DFT results

Ir8Ni (I4/mmm), -1% biaxial strain in the (110) plane / r2SCAN / lattice strain Δd/d<sub>0</sub> of the (110) planes: 0.892 %